TaAlF5 (space group Immm) was studied in RPA@r2SCAN (remark: doubtful: a missing or small moment may come from starting with too little spin, or none), where its formation energy per atom equals -2.67 eV/atom.
Within r2SCAN+rVV10 with HSE06 band edges, the RbLaS2(10-14)/CuGaS2(110) heterojunction is found to have a VBO (film relative to the substrate) of -1.10 eV and a CBO (film relative to the substrate) of 0.149 eV.